First-principles data

When Hg3Te2Br2 in I2_13 is calculated with r²SCAN+rVV10, the ratio of bulk to shear moduli (K/G) is 3.78, the longitudinal sound velocity is 1.99 km s⁻¹, the shear wave velocity is 0.88 km s⁻¹, the mean sound velocity v_m is 1.00 km s⁻¹, the Debye temperature is 94 K and the theoretical minimum κ_L is 0.21 W/mK.